Formula & Space group & Functional & Remark & Result & experimental value \\
\hline
monoclinic Ca$_{2}$FeB$_{2}$O$_{6}$ & #12 & r²SCAN+U & - & E$_{hull}$ 29 meV per atom; ρ$_{calc}$ 3.62 g/cm3 & - \\
Mg3FeCr8O16 & P1 & r²SCAN+U & - & E$_{hull}$ 0.0 meV per atom; ρ$_{calc}$ 4.55 g/cm3 & - \\
tetragonal Rb$_{10}$O$_{3}$Br$_{4}$ & #139 & r²SCAN+rVV10 & - & E$_{hull}$ 19 meV per atom; E$_{coh}$ 2.87 eV/atom; ρ$_{calc}$ 3.59 g/cm3 & - \\
monoclinic Al$_{2}$Rb$_{3}$As$_{3}$ & #11 & r²SCAN+rVV10 & - & E$_{hull}$ 0.0 meV per atom; E$_{coh}$ 3.11 eV/atom; ρ$_{calc}$ 3.83 g/cm3 & - \\
orthorhombic LiAsF$_{6}$·H$_{2}$O & #74 & r2SCAN & - & E$_{hull}$ 0.0 meV per atom; E$_{coh}$ 3.74 eV/atom; ρ$_{calc}$ 2.98 g/cm3 & - \\
rhombohedral MnNd$_{7}$Br$_{12}$ & #148 & r²SCAN+rVV10 & 4f levels left out & E$_{hull}$ 36 meV per atom; ρ$_{calc}$ 4.99 g/cm3; μ$_{net}$ without 4f moments 0.00 μB per formula unit & - \\
monoclinic TiGd$_{4}$O$_{4}$Se$_{4}$ & #12 & r2SCAN & - & E$_{hull}$ 0.0 meV per atom; E$_{coh}$ 6.14 eV/atom; ρ$_{calc}$ 6.85 g/cm3 & - \\
tetragonal spinel lithium zinc niobate & - & r2SCAN & - & E$_{hull}$ 0.0 meV per atom; E$_{coh}$ 5.44 eV/atom; ρ$_{calc}$ 4.94 g/cm3 & - \\
orthorhombic LaPoI & #59 & r²SCAN+rVV10 & - & E$_{hull}$ 72 meV per atom; E$_{coh}$ 4.29 eV/atom; ρ$_{calc}$ 5.92 g/cm3; formation energy per atom including spin-orbit coupling -1.515 eV/atom & - \\
Ce3Si2S8I & C2/c & r2SCAN & - & E$_{hull}$ 0.0 meV per atom; E$_{coh}$ 5.01 eV/atom; ρ$_{calc}$ 4.16 g/cm3; formation energy per atom including spin-orbit coupling -1.705 eV/atom & density = 4.201 g/cm³ (monoclinic, calculated from X-ray cell) \\
tetragonal RaLaCuO$_{5}$B & #100 & r2SCAN & - & E$_{hull}$ 0.0 meV per atom; E$_{coh}$ 5.98 eV/atom; ρ$_{calc}$ 7.15 g/cm3; formation energy per atom including spin-orbit coupling -2.684 eV/atom & - \\
monoclinic Sn$_{2}$Rb$_{2}$Te$_{3}$ & #15 & r²SCAN+rVV10 & - & E$_{hull}$ 57 meV per atom; E$_{coh}$ 3.00 eV/atom; ρ$_{calc}$ 4.78 g/cm3; formation energy per atom including spin-orbit coupling -0.691 eV/atom & - \\